Calculations on AlVNbTi (F-43m, #216) with DFT-r2SCAN yield a log moment slope with log volume of 1.58 and a hydrostatic bulk modulus of 130 GPa.

With r²SCAN+U, we obtain for VMnBiO5 (P-1, #2) a log moment slope with log volume of 0.00 and a hydrostatic bulk modulus of 55.7 GPa.

Calculations on Fe5MnZr6 (Immm, #71) with DFT-r2SCAN yield a log moment slope with log volume of 1.96 and a hydrostatic bulk modulus of 102 GPa.

Calculations on Ni2O5P (I4_1/amd, #141) with r²SCAN+U yield a log moment slope with log volume of 0.44 and a hydrostatic bulk modulus of 165 GPa.

Calculations on SnCoMg (Pnma, #62) with DFT-r2SCAN yield a log moment slope with log volume of 2.84 and a hydrostatic bulk modulus of 69.2 GPa.

With DFT-r2SCAN, we obtain for V2Ni5Pt5 (C2/m) a log moment slope with log volume of 8.97 and a hydrostatic bulk modulus of 222 GPa.

With DFT-r2SCAN, we obtain for Sc3La (P-6m2, #187) a log moment slope with log volume of 1.12 and a hydrostatic bulk modulus of 44.3 GPa.

With DFT-r2SCAN, we obtain for RuNiMnSi (F-43m, #216) a log moment slope with log volume of 0.38 and a hydrostatic bulk modulus of 218 GPa.

With DFT-r2SCAN, we obtain for Pt5CoP (P4/mmm, #123) a log moment slope with log volume of 0.24 and a hydrostatic bulk modulus of 235 GPa.

Calculations on SrVSiO5 (C2/c) with r²SCAN+U yield a log moment slope with log volume of 0.40 and a hydrostatic bulk modulus of 142 GPa.

With DFT-r2SCAN, we obtain for ZrGd3O (Pm-3m, #221) a log moment slope with log volume of 0.38 and a hydrostatic bulk modulus of 63.1 GPa.

With DFT-r2SCAN, we obtain for PtZnCa2O6 (P2_1/c, #14) a log moment slope with log volume of 0.13 and a hydrostatic bulk modulus of 149 GPa.